Calculated properties

r²SCAN+rVV10 predicts that Ba₄ORh (#10) has a net magnetic moment of the monolayer of 1.01 μB per formula unit, a geometric thickness of one layer (without vdW radii) of 3.21 angstrom, an interlayer d-spacing of the bulk of 7.38 angstrom and a min. interlayer contact length of 4.70 angstrom.